DFT results

At the TPSSh level, cubic double perovskite Sr2AlTaO6 (-2% uniaxial strain parallel to [110]) shows a calculated energy gap of 4.47 eV.
At the r²SCAN+rVV10 level, intermetallic Ca2PdNiZn (#44) ((001) plane strained biaxially by -1.5%) shows a density of states within about 0.2 eV of the Fermi energy of 0.439 states/eV per atom, a strain energy of 2.935 meV per atom and a mean in-plane stress σ∥ (positive = tensile) of -1.563 GPa.